Computed values

Within DFT (r2SCAN), the YbSe$_2$(100) surface (P4/nmm, no. 129) (YbSe$_2$-terminated, with YbSe$_2$ beneath) is found to have a specific surface energy of 0.86 J/m2.

Within r²SCAN+U+rVV10, the chromous phosphate(011) surface (P2$_1$/c, no. 14) is found to have a specific surface energy of 0.82 J/m2.

Within DFT-PBEsol, the TiTaRe$_2$(10-10) surface (R-3m, no. 166) is found to have a specific surface energy of 3.55 J/m2.

the CoGa$_2$Al$_6$(10-10) surface (P-62m, no. 189) (film 11.8 angstroms in thickness) was studied in hybrid DFT (HSE06) (remark: doubtful: it includes the strain energy of another functional's geometry), where its specific surface energy equals 0.99 J/m2.

the B2 TiZn(210) surface was studied in DFT (r2SCAN), where its specific surface energy equals 2.20 J/m2.

the Na$_3$BSe$_3$(010) surface (C2/c, no. 15) was studied in DFT (r2SCAN), where its specific surface energy equals 0.29 J/m2.

Within DFT (r2SCAN), the Sr$_2$Bi$_2$ZnTi$_3$O$_{12}$(10-10) surface (R3, no. 146) is found to have a specific surface energy of 1.00 J/m2.

the ScRh$_2$In(100) surface (P4/mmm, no. 123) was studied in DFT (r2SCAN), where its specific surface energy equals 1.82 J/m2.